DFT results

Y3SeO7 [C2221] / r²SCAN / lightness (L*): 45 / CIELAB a*: -1 / b* coordinate in CIELAB colour space: -1 / CIELAB chroma: 1
HfZr4N6(131) slab [C2/m] / r²SCAN / surface energy σ: 1.3 J/m²
cubic Pd3Sn(110)/tetragonal CuBSe2(101) interface / r²SCAN+rVV10 (remark: this method failed a lab check: work of separation) / work of separation: 1.80 J/m²
Y3ZrZn2 [P4/mmm] / r²SCAN / Y 4d PDOS at EF (states/eV/Y atom): 1.04 / Zr 4d PDOS at EF (states/eV/Zr atom): 0.93 / Zn 3d PDOS at EF (states/eV/Zn atom): 0.019
RbSrHgCl5 [C2/c] / r²SCAN+rVV10 / principal EFG component Vzz at the Rb site: 4.09 ×10²¹ V/m² / Rb-site field-gradient asymmetry parameter: 0.10 / magnitude of CQ(Rb): 13.2 MHz / highest ν_NQR(Rb): 6.62 MHz / principal EFG component Vzz at the Sr site: -6.21 ×10²¹ V/m² / Sr-site field-gradient asymmetry parameter: 0.05
LuHfTaO6 [P4_2nm] / MACE-MPA-0+D3(BJ) (machine-learned potential) (remark: without LO-TO splitting) / highest optical phonon frequency at Γ: 811 cm^-1
Ni2Rh4Sn2B [I4/mmm] / r²SCAN / DOS(EF): 0.54 per eV per atom
MoMnIr2 [P4/mmm] / r²SCAN / worst-axis ρ0λ: 8.80 ×10⁻¹⁶ Ω m² / degree of transport spin polarisation: -20 %
Zr3Au4Zn4 [Immm] / r²SCAN / volume-specific absorption cross-section σ_abs/V of a small sphere in H₂O (400–700 nm): 16 μm²/μm³ / volume-specific absorption cross-section σ_abs/V of a small sphere in H₂O (700–1350 nm): 4.8 μm²/μm³
CuMoO4-III [P-1] / PBEsol (remark: not the ground state) / lowest zone-center optical phonon frequency (negative if imaginary): 97.28 cm^-1
BaAgPuTe3 [Cmcm] / r²SCAN+rVV10 / principal EFG component Vzz at the Ag site: 1.74 ×10²¹ V/m² / Ag-site field-gradient asymmetry parameter: 0.99 / principal EFG component Vzz at the Ba site: -2.53 ×10²¹ V/m² / Ba-site field-gradient asymmetry parameter: 0.08 / magnitude of CQ(Ba): 14.4 MHz / highest ν_NQR(Ba): 7.22 MHz
CrV3Se8 [R-3m] / r²SCAN+rVV10 / principal EFG component Vzz at the Cr site: -3.91 ×10²¹ V/m² / Cr-site field-gradient asymmetry parameter: 0.00 / magnitude of CQ(Cr): 14.2 MHz / highest ν_NQR(Cr): 7.09 MHz / principal EFG component Vzz at the V site: 3.76 ×10²¹ V/m² / V-site field-gradient asymmetry parameter: 0.71
MoN9 [I4/m] / r²SCAN / incompressibility: 16 GPa
HgSnS(001) slab [P2_1/m] / r²SCAN+rVV10 / surface energy σ: 0.3 J/m²
LiCu2Ge [Fm-3m] / r²SCAN with the coupling to phonons / Sommerfeld constant γ from r2SCAN: 2.91 mJ/(mol K²)
Ti5ZnBi3 [P6_3/mcm] / r²SCAN / average partial charge on titanium by Bader partitioning: 1.03 e / average partial charge on zinc by Bader partitioning: -0.99 e / average partial charge on bismuth by Bader partitioning: -1.38 e